Calculated properties

PBEsol predicts that ordered CaAgAl₁.₅Ga₁.₅ (C2, No. 5) has a ΔE_f of -0.4 eV atom⁻¹. r2SCAN+SOC predicts that GePN₃ (P2₁, No. 4) has a r²SCAN bandgap including SOC of 4.43 eV. DD-RSH-CAM gives vanadium at the Ta position in Ta₂O₃(TeO₃)₂ (P2₁/c, No. 14) (4e (0.37, 0.0, 0.6)) (remark: further charges may be stable) a trap level E_t − E_v (+3/0) of 1.66 eV, a trap depth E_c − E_t (+3/0) of 4.20 eV, a trap depth E_c − E_t (0/-1) of 4.04 eV, a trap level E_t − E_v (-1/-2) of 3.09 eV and a trap depth E_c − E_t (-1/-2) of 2.77 eV. r²SCAN predicts that La₂Zr₂O₅S₂ (I4/mmm, No. 139) has a band center of the strongest IR absorption of 262 cm-1, a maximum IR mode intensity of 3566 km/mol, a total infrared intensity of 13982 km/mol and a highest infrared-active longitudinal optical mode frequency of 945 cm-1.